DFT results

HSE06 + spin-orbit coupling run on rhombohedral As2BeK4 in R-3m, No. 166 finished: undoped thermopower at 900 K with ∇T along a = -755 μV K⁻¹, Seebeck coefficient along c at zero doping and T = 900 K = -859 μV K⁻¹
HSE12s run on trigonal Ag2CuPt3 in P-3m1, No. 164 finished: min. optical phonon freq. at Γ (imag. as negative) = 33.19 cm-1
r2SCAN+rVV10 run on orthorhombic Cl5K2La in Pnma, No. 62 finished: ratio of bulk modulus to shear modulus = 1.76, longitudinal acoustic velocity = 3.68 km s⁻¹, sound velocity vT (shear mode) = 2.09 km s⁻¹, average sound velocity = 2.33 km s⁻¹, θ_Debye = 230 K, amorphous limit of the lattice thermal conductivity = 0.48 W/m·K
r2SCAN+U run on monoclinic MnO4Ta in C2/m, No. 12, temperature: 300 K finished: phonon frequency below which 50% of the heat is carried = 63 cm-1, phonon frequency below which 90% of the heat is carried = 180 cm-1